Computed values

Crystal; Symmetry; Functional; Hull distance [meV/atom]; E_coh per atom [eV per atom]; Crystallographic density Dx [g/cm^3]
Na₂InF₅; Cmcm; r²SCAN; 27; 4.02; 3.30